Compound & Space group & Functional & Result \\
\hline
K$_{2}$GePoO$_{6}$ & R3, no. 146 & r2SCAN meta-GGA & in-plane electron effective mass m*$_{ab}$ 0.49 m_e; m$_{e}$*[001] 1.6 m_e \\
CsKSnF$_{4}$ (cesium potassium tin fluoride) & I4mm, no. 107 & r²SCAN+rVV10 & in-plane electron effective mass m*$_{ab}$ 0.84 m_e; m$_{e}$*[001] 32 m_e \\
ZnCN$_{2}$ & I-42d, no. 122 & r2SCAN meta-GGA & in-plane electron effective mass m*$_{ab}$ 0.76 m_e; m$_{e}$*[001] 0.82 m_e \\
Ca$_{3}$Sn$_{2}$S$_{7}$ (calcium tin sulfide) & Pbam, no. 55 & r2SCAN meta-GGA & m$_{e}$*[001] 0.19 m_e; electron effective mass along b 0.24 m_e; electron mass parallel to the a-axis 0.27 m_e \\
KGaSi$_{3}$O$_{8}$ & P-1, no. 2 & r2SCAN meta-GGA & electron effective mass in a direction tilted 5 degrees from the c axis 0.50 m_e; effective mass of electrons at an angle of 6° to the normal of the (100) plane 0.51 m_e; conduction-band effective mass at 23° to the b direction 0.53 m_e \\
Sm3NbO4S3 & Pna21 & r2SCAN meta-GGA & electron effective mass along b 11 m_e; m$_{e}$*[001] 13 m_e; electron mass parallel to the a-axis 15 m_e \\
Cs$_{2}$CuCdCl$_{6}$ (cesium copper cadmium chloride) & I4/mmm, no. 139 & r²SCAN+rVV10 & in-plane electron effective mass m*$_{ab}$ 2.6 m_e \\
C$_{6}$H$_{5}$N$_{3}$O$_{2}$ & P2$_{1}$2$_{1}$2$_{1}$, no. 19 & r²SCAN+rVV10 & m$_{e}$*[001] 4.1 m_e; electron mass parallel to the a-axis 8.1 m_e; electron effective mass along b 16 m_e \\